{"formula": "InSe on PdSe2", "xc": "HSE06 with r2SCAN's spin-orbit shift", "calculated bandgap of the bottom layer [eV]": 2.25, "calculated bandgap of the top layer [eV]": 2.39}
{"formula": "MoO3/MoSi2N4 heterobilayer", "xc": "HSE06 with r2SCAN's spin-orbit shift", "remark": "unreliable, as it has next to no gap", "calculated bandgap of the bottom layer [eV]": 2.396, "calculated bandgap of the top layer [eV]": 3.037}